First-principles data

C<sub>6</sub>H<sub>16</sub>CaN<sub>14</sub>O<sub>10</sub> (P-1)
functional: r2SCAN+rVV10
energy above the convex hull: 262 meV per atom
cohesive energy: 4.41 eV atom⁻¹
volumetric mass density: 1.70 g/cm^3

C<sub>4</sub>H<sub>10</sub>N<sub>8</sub>NiS<sub>2</sub> (C2/c)
functional: r2SCAN+rVV10
energy above the convex hull: 55 meV per atom
cohesive energy: 4.37 eV atom⁻¹
volumetric mass density: 2.05 g/cm^3

SrCuNpO5 (P-1)
functional: DFT-r2SCAN
energy above the convex hull: 98 meV per atom
cohesive energy: 5.58 eV atom⁻¹
volumetric mass density: 6.50 g/cm^3
ΔH<sub>f</sub> (incl. SOC): -2.586 eV atom⁻¹

SrCaZn (P4/nmm)
functional: DFT-r2SCAN
energy above the convex hull: 27 meV per atom
cohesive energy: 1.92 eV atom⁻¹
volumetric mass density: 3.17 g/cm^3

Li<sub>4</sub>CuTaO<sub>6</sub> (C2)
functional: DFT-r2SCAN
energy above the convex hull: 34 meV per atom
cohesive energy: 5.13 eV atom⁻¹
volumetric mass density: 5.65 g/cm^3
ΔH<sub>f</sub> (incl. SOC): -2.199 eV atom⁻¹

Tl<sub>2</sub>(SH)Br (P2<sub>1</sub>/m)
functional: r2SCAN+rVV10
energy above the convex hull: 14 meV per atom
cohesive energy: 2.87 eV atom⁻¹
volumetric mass density: 6.70 g/cm^3
ΔH<sub>f</sub> (incl. SOC): -0.494 eV atom⁻¹

BaCd<sub>2</sub>CoF<sub>8</sub> (P2/m)
functional: r2SCAN+U
energy above the convex hull: 94 meV per atom
volumetric mass density: 5.30 g/cm^3

Fr<sub>2</sub>KBr<sub>3</sub> (P-3m1)
functional: r2SCAN+rVV10
energy above the convex hull: 49 meV per atom
volumetric mass density: 4.52 g/cm^3
ΔH<sub>f</sub> (incl. SOC): -1.939 eV atom⁻¹